Simulation summary

Crystal & Symmetry & Case & Method & Remark & E$_{f}$ [eV per atom] & expt. \\
\hline
orthorhombic CuYZn & Pnma & - & r2SCAN meta-GGA & - & -0.35 & - \\
hexagonal AsClHg$_{3}$S$_{4}$ & P6$_{3}$mc & - & r2SCAN meta-GGA & - & -0.33 & - \\
hexagonal AlHNaSb & P6$_{3}$mc & - & DFT (PBEsol) & - & -0.25 & - \\
SrNi2O3 & Cmmm & - & DFT (PBEsol) & - & -1.44 & - \\
orthorhombic Ag$_{3}$Pt$_{13}$ & Amm2 & - & r2SCAN meta-GGA & - & 0.01 & - \\
Lu6CoV5O24 & F222 & - & r²SCAN+U & - & -2.96 & - \\
tetragonal K$_{2}$MoNpO$_{6}$ & I4/mmm & - & r²SCAN+U & - & -2.47 & - \\
cubic CaIr$_{2}$La & Fm$\bar{3}$m & - & optB88-vdW & - & -0.49 & - \\
monoclinic Ag$_{3}$O$_{4}$V & C2/c & - & revTPSS & - & -1.01 & - \\
rhombohedral F$_{6}$NiRu & R$\bar{3}$ & - & r²SCAN+U & - & -2.12 & - \\
monoclinic La$_{6}$Se$_{5}$Sn & C2/m & - & r²SCAN+rVV10 & - & -2.06 & - \\
rhombohedral K$_{2}$O$_{12}$Os$_{3}$Rh & R$\bar{3}$m & - & r2SCAN meta-GGA & - & -1.26 & - \\
orthorhombic Ga$_{3}$La$_{7}$N$_{2}$ & Cmmm & - & r2SCAN meta-GGA & - & -0.85 & - \\
tetragonal ordered Rb$_{0.25}$K$_{0.75}$AgSe & I4mm & - & HSE06 hybrid DFT & - & -0.77 & - \\
Cr3S4-type Co$_{3}$Se$_{4}$ & - & NM calculation & r²SCAN+rVV10 & - & -0.29 & Co0.75Se (alloy, γ): formation enthalpy = -71.4 kJ/mol (873 K result recalculated to 298 K with estimated heat capacity, isopiestic vapour pressure) \\
monoclinic Au$_{3}$In$_{2}$Pt & C2/m & - & DFT (PBEsol) & - & -0.19 & - \\
monoclinic Ag$_{3}$Ni$_{2}$O$_{6}$Rh & C2/m & - & r²SCAN+U & - & -0.72 & - \\
orthorhombic CrOsW & Imma & - & MS-B86bl & - & 0.13 & - \\
PtSSe & P63mc & - & SCAN+rVV10 & - & -0.53 & - \\
orthorhombic Ba$_{6}$Ca$_{2}$SrZn$_{3}$ & Cmm2 & - & WC & doubtful: it includes the strain energy of another functional's geometry & -0.05 & - \\
tetragonal AcCsO$_{7}$W$_{2}$ & P4/mmm & - & r²SCAN+U & - & -2.64 & - \\
monoclinic Cl$_{6}$Mg$_{2}$Ru & C2/m & - & r²SCAN+rVV10 & - & -1.69 & - \\
HfZrSeTe5 & Pm & - & rev-vdW-DF2 & - & -0.73 & - \\
monoclinic BGe$_{2}$NaO$_{6}$ & C2/c & - & r2SCAN meta-GGA & - & -2.04 & - \\